Simulation summary

Fe2MoO6 (P-1, No. 2) was studied in r2SCAN+U, where its volume of the unit cell (18 atoms) equals 232.0 Å³.

Within PET-OMAD-S (machine-learned potential), CaC2N2S2 (C2/c, No. 15) is found to have a cell volume of 467.7 Å³, a number of formula units Z of 4 and a volume per atom of 16.70 Å³.

Within PBE, MnNi2Ge2 (Cmcm, No. 63) (remark: doubtful) is found to have a unit cell volume (Z = 4) of 275.9 Å³.

Within PBE, In (C2/m) is found to have a volume of the conventional unit cell (2 atoms) of 55.58 Å³.

ZnHg6Te7 (R3m, No. 160) was studied in PET-OMAD-S (machine-learned potential), where its conventional cell volume (hexagonal axes, 42 atoms) equals 1414 Å³.

Within PET-OMat-S (machine-learned potential), Zr2Ti2W3N7 (R3m) is found to have a unit cell volume (hexagonal axes) of 446.2 Å³, a number of atoms in the cell of 42 and a volume per atom of 10.62 Å³.

MoTiN2 (R3m, No. 160) was studied in PBE, where its unit cell volume (hexagonal axes) equals 146.9 Å³, its number of atoms in the cell equals 12 and its volume per atom equals 12.24 Å³.

KBaCaPt (P3m1) was studied in r2SCAN, where its unit-cell volume equals 186.1 Å³ and its number of atoms in the cell equals 4.

WFeIrRh (I-4m2, No. 119) was studied in HSE06, where its unit cell volume (Z = 2) equals 111.9 Å³ and its volume per atom equals 13.98 Å³.

Within r2SCAN+D3(BJ)-ATM, Rb2AgNbS4 (Fddd) is found to have a conventional cell volume (Z = 8) of 1868 Å³.

Cd3HgTe4 (P-43m, No. 215) was studied in r2SCAN, where its unit cell volume equals 282.5 Å³ and its number of atoms in the cell equals 8.

Within PBE, BeDy3CrS7 (P6_3, No. 173) is found to have a unit cell volume of 476.6 Å³ and a number of atoms in the cell of 24.

RuCo3NiSi10 (Imm2, No. 44) was studied in MACE-MPA-0 (machine-learned potential), where its unit cell volume (Z = 2) equals 404.7 Å³.

Within r2SCAN, Pt2InTe3 (P-3m1, No. 164) is found to have a unit cell volume of 307.3 Å³ and a number of formula units Z of 2.

Within r2SCAN+D3(BJ), La6CSb2 (Fm-3m, No. 225) is found to have a unit cell volume (36 atoms) of 1027 Å³ and a volume per atom of 28.53 Å³.

Ti2Pd2AlSb (I-42d) was studied in r2SCAN, where its volume of the unit cell (Z = 4) equals 448.8 Å³.